Simulation summary

Compound & Space group & Theory & Theoretical absorption onset relative to the band gap [eV] & Energy at which direct absorption first reaches 10 per micrometre [eV] & Coefficient of direct absorption for 589 nm light [per μm] & Limiting efficiency of a 0.5-micrometre-thick solar cell based on the direct absorption spectrum [%] \\
\hline
Ir$_{4}$BaSe$_{8}$ & C2/m & r2SCAN shifted to the HSE06 gap & 0.28 & 1.90 & 12 & 24.4 \\
Ag3Bi7S12 & C2/m & r2SCAN shifted to the HSE06 gap + SOC & 0.10 & 1.59 & 31 & 22.0 \\
NpCuSe$_{2}$ & P2$_{1}$/c & r2SCAN shifted to the HSE06 gap & 0.30 & 1.86 & 21 & 25.2 \\
Pb$_{2}$Tl$_{2}$TeO$_{6}$ & C2/m & r2SCAN shifted to the HSE06 gap & 0.55 & 3.36 & 0.00 & 3.1 \\